Computed values

formula; space group; theory; result
Au2Nb2SeS5; Cm; r2SCAN meta-GGA; V/N 19.0 Å³/atom
cubic Mg2Ir6B; Fm-3m, No. 225; r2SCAN meta-GGA; "D(E_F) with spin-orbit interaction 0.79 per eV per atom; spin-orbit-corrected cohesive energy E_coh 5.62 eV/atom"